GGA-PBE gives B2 AlNi in Pm-3m a unit cell volume (2 atoms) of 24.23 Å³.

r²SCAN predicts that SrAgAl3Ga3 in P4mm has a unit cell volume (Z = 1) of 162.6 Å³.

r²SCAN gives LuRh$_2$In$_2$ in I4/mmm a unit cell volume of 207.6 Å³ and a number of atoms in the cell of 10.

r²SCAN gives ZrGeAs in P4/nmm a unit cell volume (Z = 2) of 113.5 Å³ and a volume per atom of 18.92 Å³.